Simulation summary

## Ba$_{2}$In$_{7}$Mg (100) surface (P$\bar{4}$m2, #115), terminated by BaIn$_{4}$ over BaMgIn$_{3}$ and, on the other side, terminated by BaMgIn$_{3}$ over BaIn$_{4}$
r2SCAN results
avg. surface energy γ$_{s}$: 0.63 J/m²
tensile surface stress averaged over both faces and all in-plane directions: 1.2 N/m

## Sr2CaBN3 (P4/mmm)
HSE06 results
theoretical energy band gap: 1.8 eV

## amorphous Hf2Si2O5N2, Si on O's site, mean over sites
HSE06 results
remark: this method missed its lab check in oxides; a learned potential made the glass; only 2 of 6 sites gave a value
vertical charge transition level above the VBM, charge 0 to -1: 4.34 eV
E$_{c}$ − E$_{vert}$(0→-1): -0.11 eV

## Ag$_{2}$AsO$_{6}$V (P$\bar{1}$, #2), point defect Ni$_{V}$
DD-RSH-CAM results
(+/−) charge transition level above the VBM: 1.09 eV
(+/−) charge transition level below the CBM: 3.14 eV
(−/3−) charge transition level above the VBM: 2.33 eV
(−/3−) charge transition level below the CBM: 1.90 eV

## K$_{2}$O$_{6}$Si$_{2}$Zn (C222$_{1}$, #20)
r2SCAN results
electric field gradient V$_{zz}$ at K: 2.27 ×10²¹ V/m²
K quadrupolar asymmetry parameter η$_{Q}$: 0.63
absolute value of the nuclear quadrupole coupling constant of potassium: 3.31 MHz
position of the highest-frequency peak in the potassium NQR spectrum: 1.76 MHz
electric field gradient V$_{zz}$ at Zn: 2.70 ×10²¹ V/m²
Zn quadrupolar asymmetry parameter η$_{Q}$: 0.31

## ilmenite NaSbO3 (R-3)
r2SCAN results
remark: without LO-TO splitting
ω$_{max}$(Γ): 661 cm⁻¹

## Cd$_{3}$Se$_{4}$TeZn$_{2}$ (Imm2, #44)
HSE06+SOC results
a-axis electrical conductivity per relaxation time σ/τ of the undoped material at 900 K: 0.0037 ×10¹⁸ per Ω m s
b-axis electrical conductivity per relaxation time σ/τ of the undoped material at 900 K: 0.0023 ×10¹⁸ per Ω m s
c-axis electrical conductivity per relaxation time σ/τ of the undoped material at 900 K: 0.0025 ×10¹⁸ per Ω m s

## AgAuZn$_{2}$Zr$_{2}$ (P$\bar{6}$m2, #187), pressure: 7.5 GPa
PBEsol results
density of states within about 0.2 eV of the Fermi energy: 0.487 states/eV per atom

## Bi$_{4}$Br$_{2}$O$_{9}$Po$_{2}$ (P4mm, #99)
HSE06 results
theoretical direct gap E$_{g}$^dir: 3.09 eV
theoretical fundamental gap including spin–orbit effects: 2.53 eV
theoretical minimum direct band gap with spin-orbit coupling: 2.88 eV

## BaMgPd$_{2}$Zn$_{2}$ (P$\bar{3}$m1, #164)
r2SCAN results
Ba 5p electron count per atom (filled states): 6.0
normalized first moment of the occupied Ba 5p projected density of states about E$_{F}$: -13.75 eV
Pd 4d electron count per atom (filled states): 9.7
normalized first moment of the occupied Pd 4d projected density of states about E$_{F}$: -2.97 eV
Zn 3d electron count per atom (filled states): 10
normalized first moment of the occupied Zn 3d projected density of states about E$_{F}$: -7.28 eV

## RbCaI3 (Pnma)
r2SCAN results
calculated density: 3.95 g/cm³
ΔE vs. competing phases: -10 meV/atom
energy of cohesion: 3.15 eV/atom

## TaTe2 (C2/m), (001) surface, ending in 2 Te over Ta
r2SCAN+rVV10 results
WF: 4.7 eV